r2SCAN+rVV10 gives Ta23.6Ti3.3Lu3O70.1 glass (remark: a learned potential made the glass) a density of 7.485 g cm⁻³, a Young's modulus of elasticity of 101.985 GPa, an average cation coordination of 5.749, an average bond length d_avg of 1.998 angstrom and a formation energy per atom (E_form) of -3.124 eV atom⁻¹.

HSE06+D3 gives CTe2 in Pbcn a density of 3.831 g cm⁻³, a nearest-neighbor distance averaged over all atoms of 1.896 angstrom, a lattice parameter a of 6.625 angstrom, a unit-cell parameter b of 8.572 angstrom, a lattice constant c of 8.158 angstrom and an avg. 1NN shell distance (Te site) of 1.896 angstrom.

r2SCAN+rVV10 predicts that Si10.8Sn9.7Ga8.3In7.2O64.1 glass (remark: a learned potential made the glass) has a density of 5.10 g cm⁻³.

r2SCAN meta-GGA predicts that IrSbP in P21212, #18 has a density of 10.22 g cm⁻³, an energy relative to competing phases of 62 meV per atom and an E_coh of 4.92 eV atom⁻¹.

r2SCAN meta-GGA gives RbNbO3 in P63mc a density of 4.97 g cm⁻³ and an E_coh of 5.79 eV atom⁻¹.

r2SCAN+U gives alpha-Sr2VO4 in I4/mmm, #139 a density of 5.16 g cm⁻³ and an energy relative to competing phases of -10 meV per atom.

r2SCAN meta-GGA predicts that Cs3Mg2H7 in P21/m, #11 has a density of 3.32 g cm⁻³, an energy relative to competing phases of 5 meV per atom and an E_coh of 2.15 eV atom⁻¹.

r2SCAN meta-GGA predicts that Cu2O(PO4) in Pnnm, #58 has a density of 4.12 g cm⁻³.

r2SCAN meta-GGA gives Cs3Au in C2/m a density of 3.07 g cm⁻³, an energy relative to competing phases of 11 meV per atom, an E_coh of 1.55 eV atom⁻¹ and a density of states at the Fermi level of 1.01 per eV per atom.

r2SCAN+rVV10 gives CoGa2 in P4/mmm, #123 a density of 7.59 g cm⁻³, an energy relative to competing phases of -9 meV per atom, an E_coh of 3.88 eV atom⁻¹ and a density of states at the Fermi level of 0.52 per eV per atom.

r2SCAN meta-GGA gives Ta5Pd2 in I4/mmm, #139 a density of 15.52 g cm⁻³, an energy relative to competing phases of 2 meV per atom, an E_coh of 7.08 eV atom⁻¹ and a density of states at the Fermi level of 0.79 per eV per atom.

r2SCAN meta-GGA predicts that Li7O3 in P2/m has a density of 1.68 g cm⁻³, an energy relative to competing phases of 21 meV per atom, an E_coh of 3.72 eV atom⁻¹ and a density of states at the Fermi level of 0.05 per eV per atom.